R-3m Bi3Se4(0001) on Fm-3m PbSe(111) was studied in r²SCAN+rVV10 with HSE06 band edges (remark: this method failed a lab check: a barrier's change between two metals on one substrate), where its hole barrier equals -0.146 eV.